Computed values

According to r2SCAN, rhombohedral plutonium monosulphide (PuS) [R3̄m] has a shortest Pu–S bond length of 2.81 Å.

According to r2SCAN, orthorhombic calcium cobalt boride (Ca₃Co₈B₆) [Fmmm] has a worst-axis ρ0λ of 22.2 ×10⁻¹⁶ Ω m².

According to r²SCAN+rVV10, a-As₃₅Ge₁₃Se₅₂ (remark: a learned potential made the glass) has a density of 4.343 g/cm^3, an elastic modulus of 16.199 GPa, a mean coordination of 2.607, a bond length (mean) of 2.422 Å and a formation energy E_f of -0.076 eV/atom.

At the r2SCAN level, orthorhombic niobium rhodium silicide (NbRhSi) [Pnma] shows a dω/dP of the highest-frequency phonon of 3.0 cm-1/GPa, a Grüneisen constant of the highest-frequency vibration of 1.72, a smallest Gruneisen parameter of phonon modes at 50 cm-1 and above of 1.5 and a B0 of 238 GPa.

At the r²SCAN+rVV10 level, amorphous 27.4Ga₂O₃–51SnO₂–21.7ZnO (mol%) (remark: a learned potential made the glass) shows a density of 5.95 g/cm^3.

According to r²SCAN with HSE06 band edges, a Si atom occupying a P lattice site in alpha-zinc diphosphide (8b site (0.18, 0.7, 0.44)) (remark: further charges may be stable) has an emission bandwidth at 300 K for electron capture by a center of charge 0 of 0.22 eV.

According to r²SCAN+rVV10, monoclinic La₄GeP₂S [P2/m] has a plasma frequency ωp of 1.68 eV, a root mean square (RMS) electron velocity on the Fermi surface of 4.63 ×10⁵ m/s, a figure of merit ρ0λ of 83.7 ×10⁻¹⁶ Ω m², a min. plasma freq. of 1.38 eV, a ħω_p (max) of 1.91 eV and a ρλ along the most favorable axis of 63.3 ×10⁻¹⁶ Ω m².

At the r2SCAN level, tetragonal Cu₄La₂AsP₃ [P4̄m2] shows a computed VBM–CBM gap of 0.00 eV.

According to r2SCAN, monoclinic Sc₅AsSe₅ [C2/m] has a number of 3d electrons per scandium atom in filled states of 1.8, a number of 4s electrons per arsenic atom in filled states of 1.6, a mean energy of the filled arsenic 4s states measured from the Fermi level of -11.72 eV, a number of 4p electrons per arsenic atom in filled states of 4.1, a mean energy of the filled arsenic 4p states measured from the Fermi level of -3.52 eV and a number of 4p electrons per selenium atom in filled states of 4.8.

According to r²SCAN+rVV10, orthorhombic barium strontium mercury antimonide (BaSrHgSb₂) [Cmc2₁] has a ratio of bulk modulus to shear modulus of 1.73, a longitudinal acoustic velocity of 3.12 km s⁻¹, a transverse sound velocity of 1.78 km s⁻¹, an average sound speed v_avg of 1.98 km s⁻¹, a Debye temperature (ΘD) of 180 K and a κ_min of 0.35 W m⁻¹ K⁻¹.

According to r²SCAN+rVV10, orthorhombic Ga₂MgSiAs₄ [Pmn2₁] has a net magnetic moment μ of 0.00 μ_B/atom.

According to r2SCAN, Mg2AgGaAl [P21/m] has an ε′(633 nm) of 0.47 and an absorptive part ε2 of the complex permittivity for 633 nm light of 42.